DFT results

With WC, we obtain for BaI3K (space group No. 62) a unit cell volume of 940.7 Å³ and a number of atoms in the cell of 20.
With DFT (PBE), we obtain for cubic sodium tetraselenophosphate (space group No. 217) a unit cell volume of 402.7 Å³ and a number of atoms in the cell of 16.
Calculations on AlIn3S2Si2 (space group No. 5) with PET-MAD-S 1.6 (machine-learned potential) yield a unit cell volume of 409.2 Å³ and a number of atoms in the cell of 16.
Calculations on AgHf2Sb3 (space group No. 115) with r2SCAN meta-GGA yield a unit cell volume (6 atoms) of 136.8 Å³ and a volume per atom of 22.79 Å³.
Calculations on CrMoV2 (space group No. 123) with DFT (PBEsol) yield a unit cell volume (4 atoms) of 52.07 Å³.
Calculations on CGeSnTa (space group No. 156) with DFT (PBEsol) yield a unit cell volume (Z = 3) of 227.8 Å³.
With r2SCAN meta-GGA, we obtain for Br3Cu3I3Tm (space group No. 162) a unit cell volume (20 atoms) of 620.8 Å³.
Calculations on Cs5Ge2S6Te (space group No. 14) with r2SCAN meta-GGA yield a unit cell volume of 2087 Å³ and a number of formula units Z of 4.
With r2SCAN meta-GGA, we obtain for AlBe4Mn (space group No. 187) a unit cell volume of 113.6 Å³ and a number of formula units Z of 2.
With r2SCAN meta-GGA, we obtain for HfNi9Ti2 (space group No. 123) a unit cell volume (12 atoms) of 141.6 Å³.
Calculations on In2ZrCl5F (space group I4mm) with r2SCAN+rVV10 yield a unit cell volume of 470.9 Å³ and a number of formula units Z of 2.
With r2SCAN+rVV10, we obtain for Br2ClINb (space group No. 71) a unit cell volume (20 atoms) of 606.6 Å³.
Calculations on Al3N7Y4 (space group No. 160) with PET-OMat-S (machine-learned potential) yield a unit cell volume (hexagonal axes, 42 atoms) of 504.6 Å³ and a volume per atom of 12.02 Å³.
Calculations on Mo3SSe7Ti (space group No. 6) with r2SCAN+D3(BJ) yield a unit cell volume (Z = 1) of 244.9 Å³.
With DFT (PBEsol), we obtain for CoGeSiY (space group No. 63) a unit cell volume of 262.4 Å³, a number of atoms in the cell of 16 and a volume per atom of 16.40 Å³.
With r2SCAN meta-GGA, we obtain for Li4NbSnF12 (space group C2/m) a unit cell volume of 381.3 Å³ and a number of formula units Z of 2.